DFT results

We ran PBE0@PBE on SnMg2F6 (P-62m) (-0.5% uniaxial strain along [0001]) and found that its computed direct band gap is 6.146 eV.
We ran LDA on Al6Si5 (R-3c) (+1% strain applied along the [0001] axis) and found that its computed direct band gap is 0.801 eV.
We ran GW (G0W0@PBEsol) on YNaSSe (Cmm2) (with the lattice vectors of YAgSSe) and found that its computed direct band gap is 3.193 eV.
When Cs2Li4Br5Cl (I-42m) (at 1 GPa) is calculated with AM05, the computed direct band gap is 4.806 eV.
When ordered In0.5Al0.5N (P3m1) is calculated with r2SCAN0, the computed direct band gap is 3.098 eV. When In0.5Al0.5N (alloy, wurtzite, P63mc) is measured, the optical gap is 2.56 eV (film, sputtered on sapphire, degenerate n-type 10^20-10^21 cm-3, Burstein-Moss shifted).
We ran PBEsol+D3+SOC on ordered In0.25Ga0.75P0.75As0.25 (Amm2) and found that its computed direct band gap is 0.793 eV.
We ran HSE06 on wurtzite BeS (P63mc) (at 16 GPa) and found that its computed direct band gap is 6.310 eV.
When ordered Mg0.4Hg0.4Zn0.2S (R3m) is calculated with r2SCAN, the computed direct band gap is 0.907 eV.
When a (110) slab of SrCO3 (Ama2) (8.0 Å thick film) is calculated with PBEsol, the computed direct band gap is 3.938 eV.
When ordered AuAl0.5Ga0.5S2 (I-4) is calculated with HSE06, the computed direct band gap is 1.479 eV.
When AlPSiS (P3m1) is calculated with HSE06+D3, the computed direct band gap is 2.875 eV.
We ran r2SCAN+D3(BJ) on zinc-blende BeO (at p = 4 GPa) and found that its computed direct band gap is 8.596 eV. Experiment gives BeO (P63mc) at ambient pressure a band gap of 10.5 eV.
We ran HSE06 on Sn2SeTe (Cm) (-0.5% uniaxial strain along [100]) and found that its computed direct band gap is 1.109 eV.
When ordered Cd0.2Hg0.4Zn0.4S (R3m) is calculated with HSE06, the computed direct band gap is 1.255 eV.
When CAuClSe (Cmcm) (-1.5% biaxial strain in the (010) plane) is calculated with rVV10, the computed direct band gap is 1.655 eV.
We ran CAM-B3LYP on La2SnCl2 (R-3m) and found that its computed direct band gap is 3.677 eV.